Computed values

According to PET-OMat-S (machine-learned potential), tetragonal ScAsSe [I4/mmm, tetragonal] has a lowest ω$_{opt}$(Γ) (< 0 if imaginary) of -55.86 cm⁻¹.
According to DFT (r2SCAN), CaHfSi2O7 [C2] (at 300 K) has a 50% thermal conductivity accumulation frequency at 100 nm grain size of 108 cm⁻¹ and a 90% thermal conductivity accumulation frequency at 100 nm grain size of 411 cm⁻¹.
According to r2SCAN+U+rVV10, hexagonal Cs$_{3}$Cr$_{2}$Cl$_{9}$ [P6$_{3}$/mmc, hexagonal] has a calculated band gap of 2.9 eV.
At the DFT (r2SCAN) level, the rhodium 3d core state in cubic ScRh$_{3}$C [Pm$\bar{3}$m, cubic] (reference: rhodium, in space group 225) shows a BE relative to E$_{F}$ of 307.38 eV, a BE shift of 0.18 eV, an initial-state contribution to the binding energy shift of -0.12 eV and a core-hole screening contribution to the binding energy shift of 0.30 eV.